Calculations on AgIn intermetallic in P4mm (optimized from a Cmm2 structure) with SCAN (remark: doubtful: it includes the strain energy of another functional's geometry) yield an E − E(P4mm) of -2.53 meV/atom.